Computed values

Compound & Space group & System & Method & Remark & Result \\
\hline
monoclinic Ga$_{2}$CuSr$_{8}$ & C2/m & - & r2SCAN meta-GGA & metallic, and in good metals electrons carry most of the heat & Pugh's ductility index (B/G) 1.64; longitudinal elastic wave velocity (v$_{l}$) 3.03 km s⁻¹; v$_{t}$ 1.76 km s⁻¹; Debye-averaged speed of sound 1.95 km s⁻¹; Debye temperature (Θ$_{D}$) 173 K; lower limit of lattice thermal conductivity 0.32 W m-1 K-1 \\
Li2ZrSnSe4 & P2/m & - & r2SCAN meta-GGA & - & reflection dip wavelength λ$_{dip}$ 510 nm; R at the reflectance dip 24 % \\
trigonal RhLiCs$_{2}$H$_{6}$ & P$\bar{3}$m1 & - & r2SCAN meta-GGA & - & pressure derivative of the band gap 64.1 meV/GPa; computed volumetric deformation potential of the energy gap -1.13 eV; computed a$_{V}$ (lowest direct gap) -1.13 eV; bulk modulus 17.7 GPa \\
rhombohedral Rb$_{3}$B$_{12}$H$_{12}$I & R$\bar{3}$m & - & HSE06 hybrid DFT & - & computed bandgap energy 5.8 eV \\
monoclinic lithium zinc germanate (Li$_{2}$ZnGeO$_{4}$) & Pc & - & Boltzmann equation in r²SCAN & - & Wigner coherence term as a fraction of the total lattice thermal conductivity at room temperature (r2SCAN, Boltzmann transport) 1.68 %; anisotropy factor κ$_{lat}$(max)/κ$_{lat}$(min) at room temperature from the BTE with the r2SCAN meta-GGA 1.23; lattice thermal conductivity along the least conductive direction at room temperature (BTE, r2SCAN) 12.38 W m-1 K-1; average relative linewidth ⟨Γ/ω⟩ at room temperature from the r2SCAN phonon Boltzmann equation 1.09 %; r2SCAN direction-averaged lattice thermal conductivity κ$_{L}$ at room temperature 13.6 W m-1 K-1 \\
monoclinic BiAuSb$_{2}$ & C2/m & - & HSE06 hybrid DFT & - & computed band-gap energy (incl. SOC) 0.00 eV \\
Cu/Nb interface & - & - & r2SCAN meta-GGA & - & specific interface energy σ$_{int}$ 0.506 J/m²; W$_{sep}$ 3.273 J/m² \\
triclinic CuNaKBr$_{4}$ & P$\bar{1}$ & - & r²SCAN+rVV10 & - & NN Cu–Br separation 2.34 Å; NN Na–Br separation 2.90 Å; NN K–Br separation 3.18 Å \\
ZrRu2 on 4H-SiC(000-1) & - & - & r²SCAN with HSE06 band edges & this method failed its lab check & φ$_{Bn}$ 1.49 eV; φ$_{Bp}$ 1.64 eV \\
monoclinic Mg$_{2}$Te$_{3}$O$_{8}$ & C2/c & (201) surface plane, terminated by Te (out of MgTe) over O, O, O, O, Mg (out of MgTe), Te, MgTe, O, O, O, O, O, O, O, O, MgTe and Te, from the bulk band edges & HSE06 hybrid DFT & - & surface ionization potential 6.9 eV \\
orthorhombic Fe$_{3}$Sb$_{2}$O$_{4}$Br$_{4}$ & Cmce & - & r²SCAN+U+rVV10 & has imaginary modes; without LO-TO splitting & maximum zone-center phonon frequency (no LO-TO splitting) 746 cm⁻¹ \\
Mg3IrGa3Ge2 & P-62m & - & r2SCAN meta-GGA & - & formation energy from the elements -0.3 eV atom⁻¹ \\
tetragonal AlZn$_{2}$NaTe$_{4}$ & I$\bar{4}$2m & - & HISS & - & lowest zone-center optical phonon frequency (negative if imaginary) 45.60 cm⁻¹ \\
orthorhombic La$_{2}$SiO$_{4}$Se & Pbcm & selenium vacancy defect & r²SCAN with HSE06 band edges & further charges may be stable & unpaired-spin count for q = +2 0.00; unpaired-spin count for q = +1 1; unpaired-spin count for q = 0 0.00 \\
triclinic AlYBa$_{2}$Se$_{5}$ & P$\bar{1}$ & nitrogen on the selenium site, 2i Wyckoff site with reduced coordinates (0.21, 0.41, 0.93) & DD-RSH-CAM & - & transition level (+/−) above E$_{v}$ 1.27 eV; transition level (+/−) below E$_{c}$ 1.77 eV \\
rhombohedral PbCs$_{2}$S$_{2}$O$_{8}$ & R$\bar{3}$m & - & r2SCAN meta-GGA & - & hole effective mass (harmonic mean over directions) 2.859 m_0; maximum phonon frequency at Γ (simulation cell) 1158 cm⁻¹ \\